DFT results

| formula | space group | system | experimental value | functional | remark | result |
|---|---|---|---|---|---|---|
| LiAg₂GaF₆ (lithium silver gallium fluoride) | P2₁/c | - | - | DFT (r2SCAN) | - | field gradient Vzz (Ga) 0.174 ×10²¹ V/m²; field gradient's asymmetry (Ga) 0.85; quadrupole coupling size (Ga) 0.720 MHz; highest NQR line (Ga) 0.401 MHz |
| saltonseaite (K₃NaMnCl₆) | - | T = 300 K | - | r2SCAN+U+rVV10 | - | lattice thermal conductivity 0.86 W/(m K); isotopically pure lattice thermal conductivity 0.86 W/(m K); lattice thermal conductivity in 100 nm grains 0.78 W/(m K); lattice thermal diffusivity 0.56 mm²/s; isochoric heat capacity 1.54 MJ/(m³ K); heat capacity weighted anharmonic linewidth percent of frequency 5.2 |
| RbKAuAs | P21/m | - | - | MACE-MPA-0 (machine-learned potential) | - | bulk modulus 19 GPa |
| zinc-blende InP | F-43m | Ru on In's site | - | r2SCAN+rVV10 with HSE06 band edges | - | zero phonon line (hole capture at charge 0) 0.79 eV; relaxation energy (hole capture at charge 0) 0.17 eV; mean phonon energy (hole capture at charge 0) 26 meV; lower bound on the Huang Rhys factor (hole capture at charge 0) 6.5; classical barrier to nonradiative capture (hole capture at charge 0) 0.55 eV; emission peak if radiative (hole capture at charge 0) 0.61 eV |
| LiAuF₅ (lithium gold fluoride) | P-1 | - | - | DFT (r2SCAN) | - | nearest neighbours (Li–F) 1.84 Å; nearest neighbours (Au–F) 1.91 Å |
| Al1 In3 P3 Sb1 | Pmm2 | - | - | DFT (PBEsol) | - | lowest optical phonon at the zone centre (negative if imaginary) 58.96 cm⁻¹ |
| BaCuAgSn2 | I-4m2 | 119Sn Mössbauer spectrum | - | DFT (r2SCAN) | - | isomer shift against CaSnO3 or SnO2 (Sn) 1.99 mm/s; quadrupole splitting (Sn) -0.90 mm/s; field gradient Vzz (Sn) 10.9 ×10²¹ V/m²; field gradient's asymmetry (Sn) 0.05 |
| NiFe₂Se₄ (nickel iron selenide) | Cm | - | - | DFT (r2SCAN) | - | magnetisation 0.16 T; spin polarisation at Fermi level 10 % |
| FeHfCl6 | C2/c | - | - | r2SCAN+U+rVV10 | has imaginary modes | most imaginary phonon frequency -155 cm-1; highest phonon frequency 332 cm-1 |
| CsCl-type CaHg | Pm-3m | - | formation enthalpy -114 kJ/mol, or -0.589 eV/atom (298 K, Knudsen effusion mass spectrometry) | the RPA on formation and cohesion (on r2SCAN's orbitals) | - | cohesive energy by the RPA 1.52 eV per atom; formation energy by the RPA -0.54 eV per atom |
| LaSiBO₅ stillwellite | P3₁ | - | - | DFT (r2SCAN) | signs depend on the cell's orientation | Pockels coefficient (r33) 0.61 pm/V; Pockels coefficient (r11) -0.44 pm/V; Pockels coefficient (r22) -0.37 pm/V; Pockels coefficient (r51) -0.28 pm/V; Pockels coefficient (r13) 0.12 pm/V; Pockels coefficient (r41) -0.08 pm/V |
| AlSnS2 | R-3m | - | - | DFT (r2SCAN) | - | mean Bader charge (Al) 2.38 e; mean Bader charge (Sn) 0.52 e; mean Bader charge (S) -1.45 e |
| As1 Ru2 Sb1 V2 | Pm | - | - | DFT (r2SCAN) | - | energy above hull 42 meV/atom; cohesive energy 4.93 eV/atom; density 8.17 g/cm³; formation energy with spin-orbit coupling -0.371 eV/atom |
| Li₂CaRuCl₈ (lithium calcium ruthenium chloride) | P-1 | - | - | r2SCAN+rVV10 | - | field gradient Vzz (Li) 0.057 ×10²¹ V/m²; field gradient's asymmetry (Li) 0.86; quadrupole coupling size (Li) 0.055 MHz; highest NQR line (Li) 0.031 MHz; field gradient Vzz (Ca) 3.11 ×10²¹ V/m²; field gradient's asymmetry (Ca) 0.62 |
| SrCd₂Sb₂ (strontium cadmium antimonide) | P-3m1 | conduction electrons | - | HSE06 + spin-orbit coupling | - | Seebeck coefficient at 600 K (doping 1e+18 per cm³) -399 μV/K; Seebeck coefficient at 600 K (doping 1e+19 per cm³) -252 μV/K; Seebeck coefficient at 600 K (doping 1e+20 per cm³) -86 μV/K |
| LiSrP (lithium strontium phosphide) | P6₃/mmc | - | - | DFT (r2SCAN) | - | strongest infrared line 131 cm-1; strongest infrared line's intensity 499 km/mol; total infrared intensity 1508 km/mol; highest polar longitudinal frequency 447 cm-1 |